First-principles data

When Ta2VPtN (No. 123) is calculated with r²SCAN, the L* value is 78, the colour parameter a* is -3, the color parameter b* is 1 and the C* is 3.

When BaVN3 (No. 63) (at 16 GPa) is calculated with GGA-PBEsol, the density of states within about 0.2 eV of the Fermi energy is 0.234 states/eV per atom.